Calculations on Ba4N2HCl [R-3m] with r2SCAN yield a cell volume V (hexagonal axes) of 621.3 Å³ and a number of formula units Z of 3.

With PBE, we obtain for rhombohedral GeSnN2 [R-3m, #166] a unit-cell volume (hexagonal axes) of 158.0 Å³ and a number of formula units Z of 3.

Calculations on tetragonal K2MoCl4Br2 [I4/mmm, #139] with r2SCAN yield a unit-cell volume (Z = 2) of 518.0 Å³ and a volume per atom of 28.78 Å³.

Calculations on hexagonal LuPo (lutetium polonide) [P63/mmc, #194] with WC yield a unit-cell volume of 118.2 Å³, a number of atoms in the cell of 4 and a volume per atom of 29.56 Å³.

Calculations on NiMnSe2 [Pmma] with r2SCAN yield a unit cell volume (Z = 2) of 143.6 Å³.

With LDA, we obtain for InBSb2 [P3m1] a cell volume of 100.2 Å³ and a number of atoms in the cell of 4.

Calculations on tetragonal strontium molybdenum oxide Sr2MoO5 [I4mm, #107] with HSE06 yield a cell volume (Z = 2) of 275.7 Å³.

Calculations on β-tin with PBE yield a volume of the unit cell (4 atoms) of 113.5 Å³.

With SevenNet-l3i5 (machine-learned potential), we obtain for monoclinic InSbSeTe2 [C2, #5] a cell volume of 694.0 Å³, a number of formula units Z of 4 and a volume per atom of 34.70 Å³.

With SevenNet-0 (machine-learned potential), we obtain for C40 TaSi2 [P6222] a cell volume of 132.1 Å³ and a number of atoms in the cell of 9.

With AM05, we obtain for tetragonal Ag2TeI4 [I4/m, #87] a unit cell volume of 554.3 Å³, a number of atoms in the cell of 14 and a volume per atom of 39.60 Å³.

Calculations on GeSi7 [Amm2] with PBEsol yield a unit cell volume (16 atoms) of 325.7 Å³.